DFT results

Within PBE, hexagonal Na2PdTe [P6_3/mmc] is found to have a net moment of 0.00 μB per atom. Within r2SCAN+rVV10, orthorhombic BaClLaS2 [Pnma] is found to have a density of 4.51 g/cm³, an energy above competing phases of 72 meV/atom and a cohesive energy of 5.39 eV/atom. monoclinic F8MnSb [C2/m] was studied in r2SCAN+U+rVV10, where its volume equals 12.7 Å³ per atom. Within HSE06, K4PdSe4S [Pmm2] is found to have a calculated least direct gap of 1.86 eV. hydroxylborite (BH3Mg3O6) was studied in r2SCAN, where its density equals 2.74 g/cm³, its energy above competing phases equals 11 meV/atom and its cohesive energy equals 5.01 eV/atom. rhombohedral AlBN2 [R-3m] was studied in PBEsol, where its density equals 4.023 g/cm³, its mean distance to the nearest neighbour equals 1.861 Å, its lattice constant a equals 2.677 Å, its lattice constant c equals 13.13 Å and its mean distance from the B site to its 6 nearest neighbours equals 1.827 Å. Within derived from G0W0@HSE06, tetragonal K2S4TlV [I-42m] (start: HSE06) is found to have a widening of HSE06's gap by G0W0 of 0.59 eV. rhombohedral KTe2Y [R-3m] was studied in GW (G0W0@PBEsol), where its calculated smallest direct gap equals 3.215 eV.